Calculations on the barium lanthanum nickel antimonide BaLaNi₂Sb₂ (P-3m1) with AM05 yield a volume of the unit cell (Z = 1) of 149.7 Å³.

With GGA-PBE, we obtain for the manganese indium oxide Mn₃In₂O₈ (C2) a unit cell volume (26 atoms) of 301.6 Å³.

Calculations on the nickel manganese nitride NiMnN (P4/mmm) with r²SCAN yield a unit cell volume (Z = 1) of 30.21 Å³.

With GGA-PBEsol, we obtain for the barium strontium antimonide Ba₂SrSb₂ (P-3m1) a volume of the unit cell (Z = 1) of 205.2 Å³ and a volume per atom of 41.04 Å³.

With r²SCAN, we obtain for the calcium cadmium nitride Ca₂Cd₂N (R-3m) a volume of the unit cell (hexagonal axes) of 340.2 Å³ and a number of formula units Z of 3.

With MACE-MPA-0+D3(BJ) (machine-learned potential), we obtain for bismuth sesquioxide (R-3c) a volume of the unit cell (hexagonal axes, Z = 6) of 491.7 Å³ and a volume per atom of 16.39 Å³.

Calculations on Sr₂BaGe₃O₉ (P-1) with r²SCAN yield a cell volume (Z = 2) of 464.7 Å³.

With r²SCAN, we obtain for HfCrSn₂ intermetallic (Pmmm) a unit cell volume (Z = 1) of 83.48 Å³.

Calculations on the rubidium cesium bromide RbCsBr₂ (R-3m) with HSE yield a unit-cell volume (hexagonal axes) of 551.3 Å³, a number of formula units Z of 3 and a volume per atom of 45.94 Å³.

Calculations on the barium lanthanum aluminum oxide BaLaAl₂O₆ (P4/mmm) with r²SCAN yield a unit cell volume (10 atoms) of 113.9 Å³.

With r²SCAN, we obtain for Al₂Ge₂O₇ (C2/c) a volume of the unit cell (44 atoms) of 504.2 Å³.

Calculations on BaPdPt2O6 (Cmmm) with GGA-PBEsol yield a volume of the conventional unit cell of 254.9 Å³ and a number of atoms in the cell of 20.

Calculations on the sodium iron iridium arsenide Na₃Fe₂IrAs₃ (Pmmn) with r²SCAN yield a unit cell volume of 335.0 Å³ and a number of formula units Z of 2.

Calculations on K₂H₇F₉ (P1) with r2SCAN+rVV10 yield a unit-cell volume of 231.8 Å³ and a number of atoms in the cell of 18.

With GGA-PBE, we obtain for the indium sodium oxide InNa₇O₄ (P2/m) a unit cell volume (12 atoms) of 262.5 Å³.

With SCAN, we obtain for LiRhAl2 (Fm-3m) a cell volume V (Z = 4) of 212.3 Å³ and a volume per atom of 13.27 Å³.